Simulation summary

| formula | symmetry | system | theory | remark | result |
|---|---|---|---|---|---|
| ordered Cs0.5Li0.5CuCl2 | No. 23 | - | r2SCAN+rVV10 | - | formation energy -1.41 eV/atom |
| Y5ScN6 | C2/m | interstitial N | r2SCAN with HSE06 band edges | further charges may be stable | unpaired electrons (charge +3) 0.00; unpaired electrons (charge +2) 1; unpaired electrons (charge +1) 2; unpaired electrons (charge 0) 1; unpaired electrons (charge -1) 0.00 |